First-principles data

Sc₆P₂Se₃S (C2/m)
functional: r2SCAN
wavelength (dip in reflectance): 550 nm
reflectance (dip in reflectance): 20 %

CaZnAl₂ (R3̄m)
functional: PET-OMAD-S (machine-learned potential)
shear modulus (Hill average): 29.14 GPa
Young's modulus (Hill average): 72.03 GPa
elastic constant C11: 108.8 GPa
elastic constant C12: 28.08 GPa
elastic constant C13: 27.48 GPa
elastic constant C33: 51.45 GPa

Y3Cu (Immm)
functional: r2SCAN
states at the Fermi level: 0.91 per eV per atom

MoTeSe on PtTeSe
functional: r2SCAN+rVV10 with HSE06 band edges
remark: this method failed a lab check: barrier for holes
hole barrier from the lower sheet into the upper: 0.172 eV

CaVO₂ (R3̄m), temperature: 300 K
functional: r2SCAN+U
cubic forces at classical thermal displacements percent of harmonic: 15
four phonon percent of heat carrying phonons scattering: 5
tunnelling percent of conductivity: 0.00

Ti₂FeGa₂ (I4₁/amd)
functional: r2SCAN
volume: 15 Å³/atom

Li₆YLuAs₄ (C2/m), (100) in-plane biaxial strain of +3%
functional: PBEsol
remark: doubtful: the gap is so narrow that the bands may be crossed or inverted
calculated band gap: 0.0 eV

RbNaPtH₆ (P312)
functional: r2SCAN shifted to the HSE06 gap
refractive index at long wavelengths: 1.71
electronic permittivity: 2.94
refractive index at 589 nm: 1.75
birefringence at long wavelengths: 0.010
birefringence at 589 nm: 0.012
Abbe number: 26

CaLaCrWO₆ (Pc)
functional: r2SCAN+U
energy above hull: 74 meV/atom
density: 7.06 g/cm³

zircon-type lutetium orthovanadate (I4₁/amd), (100) surface plane, 10.5 Å thick
functional: PBEsol
surface ionization energy: 7.4 eV

Ni₂Pd₂SnSi (P4mm)
functional: r2SCAN
states at Fermi level with spin-orbit coupling: 0.19 per eV per atom

TcH₂Br₆ (C2/c)
functional: r2SCAN+rVV10
electron density of states mass: 14 m_e
effective density of conduction states at 300 K: 1.3e+21 per cm³
distance to the next conduction band of its spin: 0.00 eV
hole mass: 19 m_e
hole density of states mass: 11 m_e
effective density of valence states at 300 K: 9.2e+20 per cm³

La₈NiIr₅ (I4̄)
functional: r2SCAN
states at the Fermi level per eV per atom of its element (La 5d): 0.52
states at the Fermi level per eV per atom of its element (La 4f): 0.056
states at the Fermi level per eV per atom of its element (Ni 3d): 0.18
states at the Fermi level per eV per atom of its element (Ir 5d): 0.18

TeOF₂ (P2₁), conduction electrons
functional: HSE06+SOC
Seebeck coefficient at 600 K (doping 1e+18 per cm³): -673 μV/K
Seebeck coefficient at 600 K (doping 1e+19 per cm³): -475 μV/K
Seebeck coefficient at 600 K (doping 1e+20 per cm³): -280 μV/K
Seebeck coefficient at 600 K (doping 1e+21 per cm³): -110 μV/K

hexagonal lanthanum oxide (P3̄m1), C-for-La substitution (C_{La})
functional: HSE06
remark: a lower state of C_La(+2) may be missing; C_La can rearrange into a lower defect; the host may rearrange around C_La(+3)
transition level above valence band (+3/+2): 0.43 eV
transition level below conduction band (+3/+2): 4.87 eV

ScCoRuSi (F4̄3m)
functional: r2SCAN
interband ε2 (3 eV): 19
interband ε2 (5 eV): 17

Ca₂FePt₄Ge₃ (P4̄m2)
functional: r2SCAN
states at the Fermi level per eV per atom of its element (Ca 3d): 0.34
states at the Fermi level per eV per atom of its element (Fe 3d): 0.90
states at the Fermi level per eV per atom of its element (Pt 5d): 0.45
states at the Fermi level per eV per atom of its element (Ge 4s): 0.041
states at the Fermi level per eV per atom of its element (Ge 4p): 0.52

TmMoO₄Cl (C2/m), hole-type charge carriers
functional: HSE06
Seebeck coefficient at 300 K (doping 1e+18 per cm³): 717 μV/K
Seebeck coefficient at 300 K (doping 1e+19 per cm³): 518 μV/K
Seebeck coefficient at 300 K (doping 1e+20 per cm³): 318 μV/K
Seebeck coefficient at 300 K (doping 1e+21 per cm³): 108 μV/K

CsTlCo2Cl6 (C2/c)
functional: r2SCAN+U+rVV10
Neel temperature: 8.7 K
mean field temperature: 40 K
Curie Weiss temperature: -42 K
magnon bandwidth: 6.8 meV
fastest magnon speed: 3.6 km/s
slowest magnon speed: 0.35 km/s

RbBaUS₄ (I4mm)
functional: r2SCAN+rVV10
electron density of states mass: 9.9 m_e
effective density of conduction states at 300 K: 7.8e+20 per cm³
distance to the next conduction band of its spin: 0.00 eV
hole density of states mass: 26 m_e
effective density of valence states at 300 K: 3.4e+21 per cm³
distance to the next valence band of its spin: 0.20 eV

AlPSe₄ (P4̄2c), (103) surface plane, terminated by 2 Se, with Al, half a plane of Se and 2 Se beneath and, on the other side, terminated by half a plane of Se, with 2 Se beneath
functional: r2SCAN+rVV10
mean surface energy: 0.32 J/m²
mean tensile surface stress averaged over directions: 0.0 N/m

Y₂MgAu₃Zn₄ (P4̄m2)
functional: r2SCAN
unscreened plasma energy of free electrons: 5.84 eV
least unscreened plasma energy over polarisations: 4.85 eV
lowest plasmon: 11.58 eV
plasmonic quality −ε1/ε2 at 633 nm: 1.1
sunlight absorbed by an opaque piece: 30 %
daylight through a 10 nm film: 42 %

NaCu₄(AsO₄)₃ (C2/c)
functional: r2SCAN+U
largest spin moment within a sphere: 0.75 μB
best other order less best altermagnet: -8.2 meV per magnetic atom

Zr₂TiHfO₈ (Imm2)
functional: TM
remark: doubtful: it includes the strain energy of another functional's geometry
formation energy: -3.4 eV/atom